Calculated properties

crystal & symmetry & system & method & remark & result & observed \\
\hline
titanium platinum nitride Ti13Pt19N6 & Pm-3m, No. 221 & - & GGA-PBEsol & - & V/N 13 Å3/atom & - \\
stannite SnBeCu2S4 & - & - & r²SCAN & - & ν of the strongest IR band 462 cm-1; integrated molar absorption coefficient of the strongest IR band 1256 km/mol; total IR intensity 2521 km/mol; maximum polar-mode LO frequency ωLO 557 cm-1 & - \\
K3CuC4N4 & R3c & - & r²SCAN & - & lowest q = 0 optical phonon frequency ν_opt (minus sign if imaginary) 47.96 cm-1; relative permittivity εr (electronic contribution, averaged over directions) 2.487; directionally averaged long-wavelength refractive index 1.577; ne − no -0.009 & refractive index 1.5215 (at 589 nm, 298 K) \\
Nd4Si3S12 & R3c & - & r²SCAN & - & mean atoms-in-molecules (AIM) basin volume for Nd 19.0 Å^3; mean atoms-in-molecules (AIM) basin volume for Si 5.5 Å^3; mean atoms-in-molecules (AIM) basin volume for S 27.7 Å^3 & - \\
Lu3Pt/a-HfSiO4 gate stack & - & - & r²SCAN & a learned potential made the glass; this method failed a lab check: effective work function on HfO₂ & Φm,eff 3.84 eV & - \\
monolayer PtSTe stacked on monolayer WSSe & - & - & HSE06 with r2SCAN's spin-orbit shift & - & theoretical band gap Eg of WSSe 1.90 eV; theoretical band gap Eg of PtSTe 1.23 eV & - \\
cesium potassium sodium bromide Cs2K3NaBr6 & C2/m, No. 12 & - & r2SCAN+rVV10 & - & number of electrons in occupied 5p states per Cs atom 6.0; normalized first moment of the occupied Cs 5p projected density of states about the VBM -6.26 eV; number of electrons in occupied 3p states per K atom 6.0; normalized first moment of the occupied K 3p projected density of states about the VBM -11.59 eV; number of electrons in occupied 4p states per Br atom 5.8; normalized first moment of the occupied Br 4p projected density of states about the VBM -0.51 eV & - \\
Rh2S3 (dirhodium trisulfide) & Pbcn, No. 60 & T = 600 K & r²SCAN & - & 50% quantile of the κL-weighted phonon frequency distribution for a 100 nm grain size 98 cm-1; 90% quantile of the κL-weighted phonon frequency distribution for a 100 nm grain size 164 cm-1 & - \\
Ba4Au3In & Pmm2 & - & r²SCAN & - & absorption cross section per unit volume of a small sphere in water from 400 to 700 nm 36 μm²/μm³; absorption cross section per unit volume of a small sphere in water from 700 to 1350 nm 8.9 μm²/μm³ & - \\
Na2Cu2ZrS4 & C2/m & - & HSE & - & theoretical minimum vertical gap between the valence and conduction bands 0.73 eV; theoretical band gap with SOC 0.73 eV; theoretical Eg^dir (with SOC) 0.73 eV & - \\
Cu4Ag12TeBr15 & I-43m, No. 217 & (110) slab, slab: large & RPBE & relaxed again to a volume 11% larger than its try's & DFT-RPBE adsorption energy E_ads of H 0.20 eV; CO adsorption energy (RPBE) -0.53 eV; H adsorption energy minus CO adsorption energy (RPBE) 0.73 eV & - \\
intermetallic V8Re & I4/mmm, No. 139 & - & MACE-MPA-0 (machine-learned potential) & - & elastic stiffness coefficient c44 35.97 GPa; Poisson's ratio (Hill) 0.386; vL (polycrystal) 5.908 km/s; speed of sound (shear waves, polycrystal) 2.547 km/s; θD from the mean sound velocity 359.3 K & - \\